AsHf2Se6 [C2/m] was studied in r2SCAN+rVV10, where its convex hull distance ΔE_hull equals 83 meV/atom, its cohesive energy per atom equals 4.62 eV/atom, its electronic density of states at the Fermi level N(EF) equals 0.40 per eV per atom, its bare Sommerfeld coefficient equals 8.37 mJ/(mol K²), its calculated density equals 6.63 g/cc and its SOC-corrected formation energy equals -0.990 eV/atom.